Compound & Space group & Case & Functional & Remark & Result \\
\hline
HfZrO4 & Pc & Al on Zr's site next to Si on Hf's site, an ordered alloy & PBE0 & the host may rearrange around Al_Zr–Si_Hf(+1); the host may rearrange around Al_Zr–Si_Hf(+2) & transition level above valence band (+2/+1) 1.16 eV \\
orthorhombic LaMg$_2$NbN$_4$ & Pmn2$_1$, #31 & H interstitial defect (H$_{\mathrm{i}}$) & r2SCAN with HSE06 band edges & - & transition level above valence band (+1/-1) 2.39 eV; transition level below conduction band (+1/-1) 1.11 eV \\
tetragonal silver hexafluorotitanate (Ag$_2$TiF$_6$) & P4$_2$/mnm, #136 & Ga-on-Ti substitution (GaTi) & r2SCAN with HSE06 band edges & further charges may be stable & transition level above valence band (0/-1) 1.76 eV; transition level below conduction band (0/-1) 2.46 eV \\
ferroelectric orthorhombic hafnia & - & In-on-Hf substitution (InHf) & r2SCAN meta-GGA & some electrons of In_Hf(-3) may be the host's own; the host may rearrange around In_Hf(-3) & transition level above valence band (-1/-3) 4.83 eV \\
triclinic Ba$_3$Al$_4$O$_9$ & P$\bar{1}$, #2 & Ba interstitial (Ba$_{\mathrm{i}}$) & HSE06 hybrid DFT & further charges may be stable & transition level above valence band (+2/+1) 4.70 eV; transition level below conduction band (+2/+1) 0.72 eV \\
sulvanite-type copper vanadium telluride & - & Si-on-vanadium substitution (Si$_{\mathrm{V}}$) & r2SCAN+rVV10 with HSE06 band edges & - & transition level above valence band (0/-1) 0.08 eV; transition level below conduction band (0/-1) 1.02 eV \\
tetragonal SrAgSF & P4/nmm, #129 & Ag monovacancy (VAg) & HSE06 hybrid DFT & The perfect crystal gains by a distortion that a defect or a carrier set off in another calculation, so it is probably unstable at 0 K, and these numbers are for the undistorted form & transition level above valence band (0/-1) 0.05 eV; transition level below conduction band (0/-1) 2.27 eV \\
orthorhombic CsTmZnTe$_3$ & Cmcm, #63 & Cs monovacancy (VCs) & DD-RSH-CAM & 4f levels left out & transition level above valence band (0/-1) 0.05 eV; transition level below conduction band (0/-1) 2.41 eV \\